Calculated properties

compound, symmetry, theory, valence-band effective DOS at room temperature [cm⁻³], energy separation to the next valence band of the same spin [eV], splitting between the highest spin-up and highest spin-down valence states [eV]
Ce2OBr3, #12, r2SCAN+rVV10, 3.4e+20, 0.27, 0.11
EuScSi2O7, #5, DFT (r2SCAN), 3.1e+20, 0.06, 0.40
BaLa4Co5O15, #2, r2SCAN+U, 1.9e+19, 0.08, 0.25
NaAgIrF6, #163, DFT (r2SCAN), 6e+19, 0.14, 0.18